With DFT (PBEsol), we obtain for rhombohedral Au3BaSi in R3m (remark: without LO-TO splitting) a highest Γ-point phonon frequency of 311 cm-1.
Calculations on LiBaNpF8 in P1 with r2SCAN+U yield an energy above the convex hull of 9 meV per atom and a density ρ of 5.14 g/cm^3.
With r2SCAN meta-GGA, we obtain for tetragonal NiRu2Ti in I-4m2 an electronic density of states near the Fermi level (within about 0.2 eV) of 0.959 states/eV per atom and an average vF of 3.347 10⁵ m/s.
With r2SCAN with HSE06 band edges, we obtain for Al on Zn's site in MgZn2O3 in Imm2 (in the growth that favours it most) (remark: further charges may be stable) a defect formation energy of the +1 charge state for EF at the valence band edge of -2.52 eV and a defect formation energy of the 0 charge state for EF at the valence band edge of 0.62 eV.
With r2SCAN meta-GGA, we obtain for tetragonal NiCo3Sc4 in P4/mmm an elastic stiffness C11 of 189 GPa, an elastic stiffness C12 of 63.2 GPa, an elastic stiffness C13 of 55.3 GPa, an elastic stiffness C33 of 195 GPa, an elastic stiffness C44 of 62.3 GPa and an elastic stiffness C66 of 70.1 GPa.
With r2SCAN+SOC, we obtain for orthorhombic CsLi2N3H6 in Cmcm a spin-orbit-induced spin splitting in the valence band of 0.00 meV, an α (VB spin splitting) of 0.00 eV Å, a CB spin splitting of 0.00 meV and a linear spin-splitting coefficient of the conduction band of 0.00 eV Å.
Calculations on the Va_Hf defect in tetragonal ordered Hf0.5Ti0.5O2 in I41/a with r2SCAN with HSE06 band edges yield a charge-state transition level (4+/3+) referenced to the VBM of 0.97 eV and a charge-state transition level (4+/3+) under the CBM of 4.00 eV.
With r2SCAN, for its lowest face, we obtain for hexagonal GaAuLi in P63/mmc a surface energy γ of 0.63 J m⁻² and a WF of 3.45 eV.